Simulation summary

Calculations on rock-salt AgF [Fm-3m] with DFT (PBEsol) yield a unit cell volume of 116.8 Å³ and a number of formula units Z of 4.
With r2SCAN meta-GGA, we obtain for Ta3WMn2 [P4/mmm] a unit cell volume of 90.66 Å³, a number of formula units Z of 1 and a volume per atom of 15.11 Å³.
Calculations on CsZnSb2 [I4/mmm] with r2SCAN+rVV10 yield a unit-cell volume of 539.8 Å³ and a number of atoms in the cell of 16.
With r2SCAN+U+rVV10, we obtain for Ni4TiGeRe4Te2O28 [#149] a volume of the conventional unit cell of 508.8 Å³, a number of formula units Z of 1 and a volume per atom of 12.72 Å³.
Calculations on C49-titanium disilicide with HSE12s+SOC yield a cell volume (12 atoms) of 167.2 Å³ and a volume per atom of 13.93 Å³.
With DFT-LDA, we obtain for Cs2HgBr [#63] a unit cell volume (Z = 4) of 726.2 Å³.
With r2SCAN+U, we obtain for Li3Fe2O5 [C2/c] a cell volume (Z = 4) of 340.0 Å³.
With r2SCAN+rVV10, we obtain for Li7MgBi [P3m1] a unit-cell volume (Z = 1) of 174.2 Å³.